{"formula": "Cs3Ca2I7", "sg": "I4/mmm", "xc": "r²SCAN+rVV10", "cell volume V [Å³]": 1148, "number of atoms in the cell": 24, "volume per atom [Å³]": 47.85}